First-principles data

formula, symmetry, system, method, remark, result
Ge4SSe2Te, #6, "2D form, layer count 2", rVV10, doubtful, surface electron affinity 3.69 eV
HfTiSnO6, P42nm, -, r2SCAN meta-GGA, -, electron effective mass 1.40 m_e
spinel MgIn2S4, -, electrons as charge carriers, r2SCAN + SOC, -, Seebeck coefficient at 600 K (doping 1e+18 per cm³) -562 μV/K; Seebeck coefficient at 600 K (doping 1e+19 per cm³) -365 μV/K; Seebeck coefficient at 600 K (doping 1e+20 per cm³) -178 μV/K; Seebeck coefficient at 600 K (doping 1e+21 per cm³) -56 μV/K
Ca(SCN)2·4H2O, #154, -, r2SCAN+rVV10, -, shear modulus 9.9 GPa; Young's modulus 26.2 GPa; Poisson ratio 0.32; density 1.71 g/cm³; hydrostatic bulk modulus 24.3 GPa; universal anisotropy index 0.63